Simulation summary

Crystal & Space group & Theory & Result \\
\hline
ScAgBaS₃ & P2₁/m & r²SCAN & isochoric heat capacity (50 K) 46.2 J/(mol K); isochoric heat capacity (100 K) 93.0 J/(mol K); isochoric heat capacity (200 K) 129.6 J/(mol K); isochoric heat capacity (298 K) 139.8 J/(mol K); isochoric heat capacity (600 K) 147.0 J/(mol K); isochoric heat capacity (1000 K) 148.8 J/(mol K) \\
Zn₃Ir₂RhZr₃ & P6̄2m & r²SCAN & energy above hull 63 meV/atom; cohesive energy 5.30 eV/atom; states at Fermi level 0.84 per eV per atom; unenhanced Sommerfeld coefficient 17.82 mJ/(mol K²); density 10.56 g/cm³; formation energy with spin-orbit coupling -0.720 eV/atom \\
Sn₂In₅Mg₅ & C2/m & r²SCAN & energy above hull 78 meV/atom; cohesive energy 2.34 eV/atom; states at Fermi level 0.37 per eV per atom; unenhanced Sommerfeld coefficient 10.4 mJ/(mol K²); density 5.46 g/cm³; formation energy with spin-orbit coupling -0.081 eV/atom \\
Ru₄Mn₂Y₃ & P1̄ & r²SCAN & energy above hull 0.0 meV/atom; cohesive energy 5.19 eV/atom; states at Fermi level 0.69 per eV per atom; unenhanced Sommerfeld coefficient 14.58 mJ/(mol K²); density 8.04 g/cm³ \\
C₁₀H₈Br₂F₂Sb₂Pd & P1̄ & PBEsol+DMFT & electronic heat capacity coefficient γ 16.15 mJ/(mol K²) \\
NiHf₄P & P4/mcc & PBEsol+DMFT & electronic heat capacity coefficient γ 11.652 mJ/(mol K²) \\
InCuTeS & Cc & PBEsol & mean linear thermal expansion coefficient at 300 K 6.899 10⁻⁶/K; mean Grüneisen parameter at 300 K 0.807; heat capacity at constant pressure at 300 K 94.72 J/(mol K); entropy at 298.15 K 154.04 J/(mol K) \\
Pd8Al2Bi & Cm & r²SCAN & energy above hull 80 meV/atom; cohesive energy 4.31 eV/atom; states at Fermi level 0.41 per eV per atom; unenhanced Sommerfeld coefficient 10.7 mJ/(mol K²); density 10.54 g/cm³; formation energy with spin-orbit coupling -0.450 eV/atom \\
Zn₃PdNi₂ & P4/mmm & r²SCAN & energy above hull 18 meV/atom; cohesive energy 3.32 eV/atom; states at Fermi level 0.31 per eV per atom; unenhanced Sommerfeld coefficient 4.44 mJ/(mol K²); density 9.40 g/cm³ \\
BaAuZn2P & I4mm & r²SCAN & energy above hull 79 meV/atom; cohesive energy 2.99 eV/atom; states at Fermi level 0.24 per eV per atom; unenhanced Sommerfeld coefficient 2.80 mJ/(mol K²); density 7.72 g/cm³; formation energy with spin-orbit coupling -0.641 eV/atom \\
Sn₃RhBa & I4mm & r²SCAN & energy above hull 0.0 meV/atom; cohesive energy 4.10 eV/atom; states at Fermi level 0.38 per eV per atom; unenhanced Sommerfeld coefficient 4.45 mJ/(mol K²); density 7.45 g/cm³; formation energy with spin-orbit coupling -0.646 eV/atom \\
FeZn13 & - & r²SCAN & volume change on forming from the elements -1.12 %; heat of formation -12.77 kJ/mol; energy above competing phases -12.7 kJ/mol; Young's modulus 89.7 GPa; bulk modulus 87 GPa; shear modulus 34 GPa \\